1. BaCrSe2F (P2_1/m): r2SCAN barium phonon band centre 88 cm^-1, chromium phonon band centre 225 cm^-1, selenium phonon band centre 137 cm^-1, fluorine phonon band centre 267 cm^-1
2. AuNbSbTe4 (R3m): r²SCAN+rVV10 (remark: the magnetic order is undecided) largest atom-resolved magnetic moment 0.55 μB, magnetisation μ0M 0.00 T, abs((N_↑ − N_↓)/(N_↑ + N_↓)) at EF 0.00 %, E(lowest non-FM order) − E(FM) -1 meV per magnetic atom
3. RbKFe2Si2O8 (P21): r²SCAN+U+rVV10 V/N 15.1 Å³/atom
4. Ba2Ge (Pnma), Va_Ba, 4c site (0.02, 0.25, 0.17), most favorable growth conditions for this defect: r²SCAN with HSE06 band edges defect formation energy at the valence band maximum (q = +2) 2.12 eV, defect formation energy at the valence band maximum (q = 0) 1.60 eV, defect formation energy at the valence band maximum (q = -1) 1.61 eV, defect formation energy at the valence band maximum (q = -2) 1.63 eV